Computed values

Compound	Space group	Theory	Remark	Result
langasite-type Ba3Fe3SbSi2O14	-	r2SCAN+U	-	unit cell volume (Z = 1) 334.0 Å³
rhombohedral ordered Hg0.5Zn0.5S0.5Se0.5	R3m, No. 160	DFT (PBEsol)	-	unit cell volume (hexagonal axes, 12 atoms) 285.2 Å³
orthorhombic Sr2SmCu2GaO7	Ima2, No. 46	r2SCAN meta-GGA	-	unit cell volume (Z = 4) 682.8 Å³
LaIrAl6	P4/mmm	DFT-LDA	-	unit cell volume (Z = 1) 149.9 Å³; volume per atom 18.74 Å³
TaW2Nb	F-43m	PBE+SOC	-	unit cell volume (16 atoms) 271.0 Å³
orthorhombic CeOsSi2	Cmcm, No. 63	DFT (PBE)	-	unit cell volume 298.1 Å³; number of formula units Z 4
Sn3TeS8	R-3m	r2SCAN+rVV10	-	unit cell volume (hexagonal axes) 853.2 Å³; number of formula units Z 3
TaMoC	P4/nmm	revTPSS	-	unit cell volume (6 atoms) 76.26 Å³; volume per atom 12.71 Å³
SrLi2SiTe4	P-421m	PET-OMAD-S (machine-learned potential)	-	unit cell volume (Z = 2) 494.9 Å³
tetragonal Br	I4/m, No. 87	r2SCAN+rVV10	-	unit cell volume 552.6 Å³; number of atoms in the cell 16
rhombohedral LiLa2NbO6	R3, No. 146	PBE0	-	unit cell volume (hexagonal axes, 30 atoms) 378.8 Å³; volume per atom 12.63 Å³
rhombohedral Cd5Se2Te3	R3m, No. 160	AM05	-	unit cell volume (hexagonal axes) 969.7 Å³; number of formula units Z 3
MAX-phase V2GaC	-	DFT (PBEsol)	-	unit cell volume 92.87 Å³; number of atoms in the cell 8
NbIr3	Pm-3m	PET-OMAD-S (machine-learned potential)	-	unit cell volume (Z = 1) 58.57 Å³
Hf2InGa	Amm2	N12	-	unit cell volume 157.9 Å³; number of formula units Z 2; volume per atom 19.74 Å³
tetragonal TiVO4	I-4m2, No. 119	PET-OMat-S (machine-learned potential)	-	unit cell volume 139.3 Å³; number of formula units Z 2
tetragonal PbSiGe2	P-4m2, No. 115	DFT (PBE)	-	unit cell volume 108.9 Å³; number of formula units Z 1; volume per atom 27.23 Å³
orthorhombic TaNb6Au	Amm2, No. 38	PET-MAD-S 1.6 (machine-learned potential)	-	unit cell volume 288.2 Å³; number of atoms in the cell 16
Pd4InAl	Pmc21	r2SCAN+rVV10	-	unit cell volume 183.5 Å³; number of formula units Z 2
orthorhombic Sc2Ti3Mn3P4	Pmm2, No. 25	r2SCAN meta-GGA	doubtful	unit cell volume (12 atoms) 180.3 Å³; volume per atom 15.03 Å³
rhombohedral Fe3V3AsSe3	R3m, No. 160	r2SCAN meta-GGA	-	unit cell volume (hexagonal axes, 30 atoms) 510.0 Å³
Ca3La2Ag3TiF18	P1	r2SCAN meta-GGA	-	unit cell volume 352.4 Å³; number of atoms in the cell 27; volume per atom 13.05 Å³
Na2Li9Ti19WB48	P6/mmm	r2SCAN meta-GGA	-	unit cell volume 800.3 Å³; number of atoms in the cell 79
demicheleite-(Cl) (BiSCl)	Pnma, No. 62	r2SCAN+D4	-	unit cell volume (Z = 4) 312.1 Å³
orthorhombic BiMn2O5	Pbam, No. 55	BLYP	-	unit cell volume 391.4 Å³; number of atoms in the cell 32
tetragonal CaMnO2	I41/amd, No. 141	HSE06 hybrid DFT	-	unit cell volume (Z = 4) 196.6 Å³
orthorhombic Ti2Ge3	Immm, No. 71	r2SCAN meta-GGA	-	unit cell volume (Z = 2) 164.7 Å³
cubic NiPdAl2	Fm-3m, No. 225	DFT (PBE)	-	unit cell volume (16 atoms) 214.6 Å³; volume per atom 13.41 Å³
monoclinic ordered In0.5Al0.5As0.25P0.5Sb0.25	Pm, No. 6	DFT (PBEsol)	-	unit cell volume 204.2 Å³; number of atoms in the cell 8
Na2S2O3	P21/c	r2SCAN meta-GGA	-	unit cell volume 435.1 Å³; number of atoms in the cell 28; volume per atom 15.54 Å³
tetragonal CoRuSi4	P4/mmm, No. 123	DFT (PBEsol)	-	unit cell volume 81.34 Å³; number of formula units Z 1; volume per atom 13.56 Å³
Ta4NbRh	Cmmm	r2SCAN meta-GGA	-	unit cell volume (12 atoms) 205.6 Å³